hexagonal Ti3Rh2In3 (P-62m) | Meep, on r2SCAN | wire-grid polarisation extinction ratio for 365 nm light: 37.5 dB | wire-grid transmittance T at λ = 365 nm: 64 %
tetragonal Sc2Ru5SiB2 (P4/mbm) | r²SCAN | electric field gradient (EFG) V_zz at boron nuclei: -0.06 ×10²¹ V/m² | EFG asymmetry parameter η at the B site: 0.21 | size of the B NMR quadrupolar coupling C_Q: 0.055 MHz | highest B NQR frequency: 0.028 MHz
tetragonal SrPd8Cu4 (I4/mmm) | r²SCAN | interband imaginary permittivity ε″ at 0.5 eV: 66 | interband imaginary permittivity ε″ at 0.75 eV: 46 | interband imaginary permittivity ε″ at 1 eV: 33 | interband imaginary permittivity ε″ at 1.25 eV: 27 | interband imaginary permittivity ε″ at 1.5 eV: 23 | interband imaginary permittivity ε″ at 2 eV: 19
monoclinic Ta10CoIr (C2/m) | r²SCAN | average nearest-neighbor distance around Ir (CN = 8): 2.798 Å | average nearest-neighbor distance around Co (CN = 8): 2.768 Å
monoclinic Ag5MgCl12 (C2/m) | r2SCAN+rVV10 | magnetic moment: 0.06 Bohr magnetons per atom
monoclinic Ag8Cd15PdAl8O32 (C2) | r²SCAN | shear modulus μ: 21 GPa | Young's modulus: 58 GPa
orthorhombic C18H12ClCu2N4O2 (Ama2) | r2SCAN+rVV10 | μ_0M: 0.030 T
Sr2Rh3ZnSn4 (P-4m2) | r²SCAN | interband imaginary permittivity ε″ at 0.5 eV: 75 | interband imaginary permittivity ε″ at 0.75 eV: 41 | interband imaginary permittivity ε″ at 1 eV: 28 | interband imaginary permittivity ε″ at 1.25 eV: 21 | interband imaginary permittivity ε″ at 1.5 eV: 13 | interband imaginary permittivity ε″ at 2 eV: 11
orthorhombic CsCuBrF2 (Cmcm) | r2SCAN+U | electric field gradient (EFG) V_zz at cesium nuclei: 6.93 ×10²¹ V/m² | EFG asymmetry parameter η at the Cs site: 0.79 | size of the Cs NMR quadrupolar coupling C_Q: 0.575 MHz | highest Cs NQR frequency: 0.115 MHz | electric field gradient (EFG) V_zz at copper nuclei: 12.6 ×10²¹ V/m² | EFG asymmetry parameter η at the Cu site: 0.01
orthorhombic ordered CdTe0.25Se0.75 (Pmm2), fluorine dopant on a selenium site, 1d site at (0.5, 0.5, 0.28) | r2SCAN+rVV10 with HSE06 band edges | transition level ε(+1/0) measured from the VBM: 1.27 eV | donor ionization energy (+1/0): 0.01 eV
Sr2Zn2SnSi (P-6m2) | r²SCAN | L*: 76 | a* value: -4 | b* (CIELAB color): 12 | CIE 1976 a,b chroma: 13
trigonal ordered Mg0.5Zn1.5CuSi (P3m1) | HSE | density of states within about 0.2 eV of the Fermi energy: 0.224 states/eV per atom